r²SCAN run on N3 Sn1 Y4 (P63/mmc, hexagonal) finished: small-sphere absorption in water over the 400–700 nm range = 26 μm²/μm³, small-sphere absorption in water over the 700–1350 nm range = 9.4 μm²/μm³